C$_{6}$H$_{28}$As$_{4}$N$_{2}$O$_{20}$Zn$_{4}$ in P$\bar{1}$ | r²SCAN+rVV10 | electrons per atom (filled shells, O 2p): 5.1 | band centre from the valence band top (filled shells, O 2p): -2.84 eV
Mg2Ir4In2B in I4/mmm | DFT-r2SCAN | electrons per atom (filled shells, Ir 5d): 8.2 | band centre from the Fermi level (filled shells, Ir 5d): -2.78 eV | electrons per atom (filled shells, In 5s): 1.2 | band centre from the Fermi level (filled shells, In 5s): -6.83 eV | electrons per atom (filled shells, In 5p): 2.4 | band centre from the Fermi level (filled shells, In 5p): -3.86 eV
La$_{2}$PdZn$_{3}$ in Fmmm | DFT-r2SCAN | electrons per atom (filled shells, La 5d): 2.6 | band centre from the Fermi level (filled shells, La 5d): -2.01 eV | electrons per atom (filled shells, La 4f): 0.2 | band centre from the Fermi level (filled shells, La 4f): -1.44 eV | electrons per atom (filled shells, Pd 4d): 9.3 | band centre from the Fermi level (filled shells, Pd 4d): -3.13 eV
C$_{18}$H$_{24}$N$_{6}$O$_{6}$S$_{2}$ in P$\bar{1}$ | r²SCAN+rVV10 | electrons per atom (filled shells, C 2p): 2.7 | band centre from the valence band top (filled shells, C 2p): -4.59 eV | electrons per atom (filled shells, H 1s): 0.6 | band centre from the valence band top (filled shells, H 1s): -6.64 eV | electrons per atom (filled shells, O 2p): 4.9 | band centre from the valence band top (filled shells, O 2p): -3.46 eV
NaAgSrI$_{4}$ in Imma | r²SCAN+rVV10 | electrons per atom (filled shells, Ag 4d): 10 | band centre from the valence band top (filled shells, Ag 4d): -2.33 eV | electrons per atom (filled shells, I 5p): 5.7 | band centre from the valence band top (filled shells, I 5p): -1.44 eV
CsBiGeS4 in P21/c | r²SCAN+rVV10 | electrons per atom (filled shells, Cs 5p): 6.0 | band centre from the valence band top (filled shells, Cs 5p): -7.44 eV | electrons per atom (filled shells, Bi 6s): 2.0 | band centre from the valence band top (filled shells, Bi 6s): -9.52 eV | electrons per atom (filled shells, Bi 6p): 2.1 | electrons per atom (filled shells, Ge 4s): 1.2
Dy$_{2}$W$_{3}$O$_{12}$ in C2/c | DFT-r2SCAN | electrons per atom (filled shells, Dy 5d): 1.1 | band centre from the valence band top (filled shells, Dy 5d): -3.03 eV | electrons per atom (filled shells, W 5d): 3.1 | band centre from the valence band top (filled shells, W 5d): -3.83 eV | electrons per atom (filled shells, O 2p): 4.8 | band centre from the valence band top (filled shells, O 2p): -2.16 eV
Na$_{3}$InP$_{2}$ in P2$_{1}$/c | DFT-r2SCAN | electrons per atom (filled shells, In 5s): 1.0 | band centre from the valence band top (filled shells, In 5s): -5.98 eV | electrons per atom (filled shells, In 5p): 1.9 | electrons per atom (filled shells, P 3p): 4.3 | band centre from the valence band top (filled shells, P 3p): -1.55 eV
TlBiCl$_{4}$ in C2/c | r²SCAN+rVV10 | electrons per atom (filled shells, Cl 3p): 5.4 | band centre from the valence band top (filled shells, Cl 3p): -1.84 eV
Ca$_{2}$AgSb$_{2}$ in C2/m | r²SCAN+rVV10 | electrons per atom (filled shells, Ag 4d): 9.9 | band centre from the Fermi level (filled shells, Ag 4d): -5.37 eV | electrons per atom (filled shells, Sb 5s): 1.8 | band centre from the Fermi level (filled shells, Sb 5s): -9.65 eV | electrons per atom (filled shells, Sb 5p): 4.5 | band centre from the Fermi level (filled shells, Sb 5p): -2.75 eV
K₂TiI₂Br₄ in C2/m | r²SCAN+rVV10 | electrons per atom (filled shells, K 3p): 6.0 | band centre from the valence band top (filled shells, K 3p): -12.61 eV | electrons per atom (filled shells, Ti 3d): 2.5 | band centre from the valence band top (filled shells, Ti 3d): -2.48 eV | electrons per atom (filled shells, I 5p): 5.4 | band centre from the valence band top (filled shells, I 5p): -1.09 eV
Ba$_{5}$Co$_{4}$MnO$_{14}$ in P2$_{1}$ | r²SCAN+U | electrons per atom (filled shells, Ba 5p): 5.9 | band centre from the valence band top (filled shells, Ba 5p): -11.15 eV | electrons per atom (filled shells, Co 3d): 7.0 | band centre from the valence band top (filled shells, Co 3d): -3.81 eV | electrons per atom (filled shells, Mn 3d): 4.8 | band centre from the valence band top (filled shells, Mn 3d): -4.39 eV
Ti4Sn2CO in P-3m1 | DFT-r2SCAN | electrons per atom (filled shells, C 2p): 3.4 | band centre from the Fermi level (filled shells, C 2p): -3.68 eV | electrons per atom (filled shells, O 2p): 4.9 | band centre from the Fermi level (filled shells, O 2p): -7.98 eV
LaPt$_{2}$ZnGa in I$\bar{4}$m2 | DFT-r2SCAN | electrons per atom (filled shells, La 5d): 2.0 | band centre from the Fermi level (filled shells, La 5d): -2.97 eV | electrons per atom (filled shells, La 4f): 0.2 | band centre from the Fermi level (filled shells, La 4f): -2.26 eV | electrons per atom (filled shells, Pt 5d): 9.1 | band centre from the Fermi level (filled shells, Pt 5d): -3.54 eV
Ca2CoTeO6 in P21/c | r²SCAN+U | electrons per atom (filled shells, O 2p): 5.2 | band centre from the valence band top (filled shells, O 2p): -2.78 eV
EuAgP in P63/mmc | DFT-r2SCAN | electrons per atom (filled shells, Eu 5d): 1.6 | electrons per atom (filled shells, Eu 4f): 6.9 | band centre from the Fermi level (filled shells, Eu 4f): -0.39 eV | electrons per atom (filled shells, Ag 4d): 9.7 | band centre from the Fermi level (filled shells, Ag 4d): -5.92 eV | electrons per atom (filled shells, P 3p): 4.0
FrRbTe$_{5}$ in Cm | r²SCAN+rVV10 | electrons per atom (filled shells, Rb 4p): 6.0 | band centre from the valence band top (filled shells, Rb 4p): -11.58 eV | electrons per atom (filled shells, Te 5s): 1.9 | band centre from the valence band top (filled shells, Te 5s): -10.96 eV | electrons per atom (filled shells, Te 5p): 4.3 | band centre from the valence band top (filled shells, Te 5p): -2.45 eV
Sr2AcAlO5 in I4/mcm | DFT-r2SCAN | electrons per atom (filled shells, Al 3p): 0.6 | band centre from the valence band top (filled shells, Al 3p): -3.23 eV | electrons per atom (filled shells, Ac 6d): 1.1 | band centre from the valence band top (filled shells, Ac 6d): -2.36 eV | electrons per atom (filled shells, Ac 5f): 0.4 | band centre from the valence band top (filled shells, Ac 5f): -1.93 eV
Na$_{2}$Ti$_{3}$Cl$_{8}$ in C2/m | r²SCAN+U | electrons per atom (filled shells, Ti 3d): 2.6 | band centre from the valence band top (filled shells, Ti 3d): -1.37 eV | electrons per atom (filled shells, Cl 3p): 5.6 | band centre from the valence band top (filled shells, Cl 3p): -4.43 eV
Li$_{4}$ZnReO$_{6}$ in C2 | DFT-r2SCAN | electrons per atom (filled shells, Zn 3d): 9.9 | band centre from the valence band top (filled shells, Zn 3d): -6.14 eV | electrons per atom (filled shells, Re 5d): 4.1 | band centre from the valence band top (filled shells, Re 5d): -6.14 eV | electrons per atom (filled shells, O 2p): 5.1 | band centre from the valence band top (filled shells, O 2p): -4.37 eV
KW$_{6}$O$_{14}$(PO$_{4}$)$_{2}$ in Pm | r²SCAN+U | electrons per atom (filled shells, O 2p): 4.9 | band centre from the Fermi level (filled shells, O 2p): -5.69 eV
Ba$_{2}$MnHfO$_{6}$ in Fm$\bar{3}$m | r²SCAN+U | electrons per atom (filled shells, Ba 5p): 5.9 | band centre from the valence band top (filled shells, Ba 5p): -10.06 eV | electrons per atom (filled shells, Mn 3d): 4.8 | band centre from the valence band top (filled shells, Mn 3d): -3.86 eV | electrons per atom (filled shells, Hf 5d): 1.9 | band centre from the valence band top (filled shells, Hf 5d): -2.93 eV
La$_{2}$Pd$_{8}$B in Amm2 | DFT-r2SCAN | electrons per atom (filled shells, La 5d): 1.9 | band centre from the Fermi level (filled shells, La 5d): -2.88 eV | electrons per atom (filled shells, La 4f): 0.2 | band centre from the Fermi level (filled shells, La 4f): -2.30 eV | electrons per atom (filled shells, Pd 4d): 9.3 | band centre from the Fermi level (filled shells, Pd 4d): -2.92 eV
V$_{4}$Ga$_{2}$C in Fd$\bar{3}$m | DFT-r2SCAN | electrons per atom (filled shells, C 2p): 3.3 | band centre from the Fermi level (filled shells, C 2p): -3.89 eV
Ta$_{3}$WMo in C2/m | DFT-r2SCAN | electrons per atom (filled shells, Ta 5d): 4.0 | band centre from the Fermi level (filled shells, Ta 5d): -2.03 eV | electrons per atom (filled shells, W 5d): 5.0 | band centre from the Fermi level (filled shells, W 5d): -2.07 eV | electrons per atom (filled shells, Mo 4d): 5.4 | band centre from the Fermi level (filled shells, Mo 4d): -1.97 eV
Cs$_{2}$NaGdCl$_{6}$ double perovskite | r²SCAN+rVV10 | electrons per atom (filled shells, Cs 5p): 6.0 | band centre from the valence band top (filled shells, Cs 5p): -5.83 eV | electrons per atom (filled shells, Gd 5d): 1.7 | electrons per atom (filled shells, Gd 4f): 7.1 | band centre from the valence band top (filled shells, Gd 4f): -2.67 eV | electrons per atom (filled shells, Cl 3p): 5.6
C$_{4}$H$_{7}$ClN$_{2}$Na$_{2}$O$_{4}$S in Imma | r²SCAN+rVV10 | electrons per atom (filled shells, C 2p): 2.3 | band centre from the valence band top (filled shells, C 2p): -6.26 eV | electrons per atom (filled shells, O 2p): 4.9 | band centre from the valence band top (filled shells, O 2p): -4.24 eV | electrons per atom (filled shells, N 2p): 3.7 | band centre from the valence band top (filled shells, N 2p): -6.94 eV
ordered VW$_{0.5}$Mo$_{0.5}$ in P4/mmm | DFT-r2SCAN | electrons per atom (filled shells, V 3d): 3.9 | band centre from the Fermi level (filled shells, V 3d): -1.58 eV | electrons per atom (filled shells, W 5d): 5.1 | band centre from the Fermi level (filled shells, W 5d): -2.15 eV | electrons per atom (filled shells, Mo 4d): 5.4 | band centre from the Fermi level (filled shells, Mo 4d): -2.12 eV
K$_{2}$FePuO$_{6}$ in Fm$\bar{3}$m | r²SCAN+U | electrons per atom (filled shells, K 3p): 5.9 | band centre from the valence band top (filled shells, K 3p): -11.12 eV | electrons per atom (filled shells, Fe 3d): 5.6 | band centre from the valence band top (filled shells, Fe 3d): -5.65 eV | electrons per atom (filled shells, Pu 6d): 1.7 | band centre from the valence band top (filled shells, Pu 6d): -3.09 eV
C$_{15}$H$_{16}$N$_{2}$O$_{3}$S in P$\bar{1}$ | r²SCAN+rVV10 | electrons per atom (filled shells, N 2p): 3.7 | band centre from the valence band top (filled shells, N 2p): -5.92 eV | electrons per atom (filled shells, S 3p): 1.5 | band centre from the valence band top (filled shells, S 3p): -7.77 eV
KCuMn$_{2}$Br$_{8}$ in P$\bar{3}$ | r²SCAN+U+rVV10 | electrons per atom (filled shells, Br 4p): 5.5 | band centre from the Fermi level (filled shells, Br 4p): -2.08 eV
PtSnSe in P2$_{1}$3 | DFT-r2SCAN | electrons per atom (filled shells, Se 4p): 4.5 | band centre from the valence band top (filled shells, Se 4p): -3.54 eV